Calculated properties

Compound  Space group  System  Functional  Remark  Result
KSbO3  Pn-3  121Sb Mössbauer spectrum  r2SCAN  -  δIS (Sb, rel. to InSb) 8.08 mm/s; quadrupole coupling eQV_zz at the Sb site -2.44 mm/s; electric field gradient Vzz at Sb 5.57 ×10²¹ V/m²; antimony electric field gradient (EFG) asymmetry parameter 0.74
GdGaGe2O7  P21/c  at 300 K  r2SCAN  -  lattice contribution to the thermal conductivity 4.4 W m⁻¹ K⁻¹; κ_lat without phonon-isotope scattering 4.4 W m⁻¹ K⁻¹; phonon thermal conductivity κph in grains of size 100 nm 3.0 W m⁻¹ K⁻¹; lattice thermal diffusivity 1.8 mm²/s; volumetric heat capacity at constant volume 2.51 MJ/(m³ K); specific-heat-weighted anharmonic phonon linewidth in percent of frequency 1.7
ZrSi₃Ge₄  No. 160  -  HSE06  doubtful  effective mass of electrons 0.41 m_e
anti-Ruddlesden-Popper Ca₄P₂O(001) with a cubic SiC₂N₄(100) overlayer  -  -  r2SCAN+rVV10  -  separation work 0.696 J/m²; closest atomic contact across the interface 1.91 angstrom; dipole-induced potential shift at the interface 2.45 eV
Co₂Tb₄C₃  No. 10  -  r2SCAN  -  bulk modulus 96 GPa
boron orthophosphate (BPO₄)  No. 20  -  r2SCAN0  -  calculated energy gap 10.30 eV
In2CrSbO8  Cmmm  -  r2SCAN+U shifted to the HSE06 gap  -  calculated excess of the optical onset over the energy gap 0.51 eV; direct absorption onset at α = 10 μm⁻¹ 2.29 eV; α at 589 nm (direct transitions only) 0.54 per μm; maximum theoretical PV efficiency for a 0.5-micrometer-thick absorber (direct absorption only) 14.6 %
TiMg₂SiN₄  No. 31  -  r2SCAN  -  Mg root mean square displacement (1D RMSD) at 0 K 0.050 angstrom; Ti root mean square displacement (1D RMSD) at 0 K 0.037 angstrom; Si root mean square displacement (1D RMSD) at 0 K 0.040 angstrom; N root mean square displacement (1D RMSD) at 0 K 0.051 angstrom
cesium tetradecahydrononaborate (CsB₉H₁₄)  No. 2  -  HSE06  -  calculated energy gap 4.73 eV
RbSF5  Pnma  -  r2SCAN shifted to the HSE06 gap  -  long-wavelength refractive index 1.49; clamped-ion dielectric permittivity ε(∞) 2.23; real part of the complex refractive index at 589 nm 1.51; birefringence in the long-wavelength limit 0.112; birefringence (λ = 589 nm) 0.119; Abbe number 59
AlAg₂NaF₈  No. 12  -  r2SCAN shifted to the HSE06 gap  -  long-wavelength refractive index 1.61; clamped-ion dielectric permittivity ε(∞) 2.58; real part of the complex refractive index at 589 nm 1.67; birefringence in the long-wavelength limit 0.225; birefringence (λ = 589 nm) 0.273; Abbe number 8.2
GaGe₂Si₁₅Te₂  No. 12  -  r2SCAN+D4  -  mass density 3.35 g/cm3; formation energy with respect to competing phases 27 meV per atom
ScMnFeB2  I-4m2  neutral Mn-on-Sc antisite, 25-atom cell  PBEsol  -  avg. 1NN radial relaxation around the defect (+ outward, − inward) -0.021 angstrom; largest host-atom relaxation distance 0.030 angstrom
Al₂Sr  No. 74  -  r2SCAN  -  bare Drude plasma energy 2.42 eV; minimum Drude plasma frequency over polarization directions 1.86 eV; energy of the lowest plasmon mode 12.22 eV; solar absorptance of an opaque sample 43 %; T_lum (film thickness 10 nm) 14 %; bandwidth of hyperbolic dispersion 0.00 eV
C₆H₄O₄N₂·2H₂O  No. 2  -  r2SCAN+rVV10  -  formation energy per atom -0.65 eV per atom
Au₂HfMg  No. 225  -  SOGGA  -  calculated energy gap 0.00 eV